Computed values

crystal; symmetry; theory; result
Ti2AgNiAl2; P-6m2; PET-OMat-S (machine-learned potential); "C44 38.93 GPa; νH 0.317; longitudinal sound speed in the polycrystalline material 5.721 km/s; polycrystalline transverse sound velocity 2.959 km/s; ΘD (elastic) 397.2 K"
MgHgZn2O4; P3m1; PBEsol; "C44 12.46 GPa; νH 0.414; longitudinal sound speed in the polycrystalline material 4.721 km/s; polycrystalline transverse sound velocity 1.805 km/s; ΘD (elastic) 259.4 K"
CoCuP; F-43m, #216; r²SCAN; "C44 71.21 GPa; νH 0.347; longitudinal sound speed in the polycrystalline material 6.136 km/s; polycrystalline transverse sound velocity 2.969 km/s; ΘD (elastic) 432.3 K"
Sn2ZnN; P63/mmc; PBEsol; "C44 28.99 GPa; νH 0.350; longitudinal sound speed in the polycrystalline material 3.601 km/s; polycrystalline transverse sound velocity 1.728 km/s; ΘD (elastic) 221.9 K"
Y4AlP5; I4/m; PET-OMAD-S (machine-learned potential); "C44 36.82 GPa; νH 0.261; longitudinal sound speed in the polycrystalline material 6.093 km/s; polycrystalline transverse sound velocity 3.466 km/s; ΘD (elastic) 415.5 K"
SrNiRuGe2; I-4m2, #119; MACE-MPA-0 (machine-learned potential); "C44 46.28 GPa; νH 0.259; longitudinal sound speed in the polycrystalline material 4.176 km/s; polycrystalline transverse sound velocity 2.383 km/s; ΘD (elastic) 295.3 K"
LaPtPdGa2; P4/nmm, #129; PET-OMat-S (machine-learned potential); "C44 26.06 GPa; νH 0.445; longitudinal sound speed in the polycrystalline material 3.538 km/s; polycrystalline transverse sound velocity 1.113 km/s; ΘD (elastic) 139.1 K"
AlSnO3; P-31m, #162; SevenNet-0 (machine-learned potential); "C44 7.34 GPa; νH 0.366; longitudinal sound speed in the polycrystalline material 5.510 km/s; polycrystalline transverse sound velocity 2.530 km/s; ΘD (elastic) 349.8 K"
Sn5S4Te; R-3m, #166; PBEsol; "C44 51.48 GPa; νH 0.265; longitudinal sound speed in the polycrystalline material 4.227 km/s; polycrystalline transverse sound velocity 2.390 km/s; ΘD (elastic) 270.7 K"
Lu2SiSe; R-3m; PET-OMat-S (machine-learned potential); "C44 59.66 GPa; νH 0.239; longitudinal sound speed in the polycrystalline material 3.943 km/s; polycrystalline transverse sound velocity 2.309 km/s; ΘD (elastic) 266.9 K"
AuCuSb; F-43m, #216; optB88-vdW; "C44 8.09 GPa; νH 0.474; longitudinal sound speed in the polycrystalline material 2.991 km/s; polycrystalline transverse sound velocity 0.668 km/s; ΘD (elastic) 81.49 K"
Li2BaCrO4; I-42m, #121; SevenNet-l3i5 (machine-learned potential); "C44 24.09 GPa; νH 0.326; longitudinal sound speed in the polycrystalline material 5.123 km/s; polycrystalline transverse sound velocity 2.601 km/s; ΘD (elastic) 365.2 K"
PtNiAl2; Fm-3m; r²SCAN; "C44 107.3 GPa; νH 0.375"
Mg3Hg2ZnSe6; P3m1, #156; PET-MAD-S 1.6 (machine-learned potential); "C44 15.37 GPa; νH 0.341; longitudinal sound speed in the polycrystalline material 3.696 km/s; polycrystalline transverse sound velocity 1.816 km/s; ΘD (elastic) 202.7 K"
Na2Li2SSe; P4mm, #99; PET-OMat-S (machine-learned potential); "C44 22.73 GPa; νH 0.215; longitudinal sound speed in the polycrystalline material 5.014 km/s; polycrystalline transverse sound velocity 3.022 km/s; ΘD (elastic) 372.5 K"
CaMgSi; P4/nmm, #129; PET-OMAD-S (machine-learned potential); "C44 37.28 GPa; νH 0.192; longitudinal sound speed in the polycrystalline material 6.626 km/s; polycrystalline transverse sound velocity 4.093 km/s; ΘD (elastic) 474.6 K"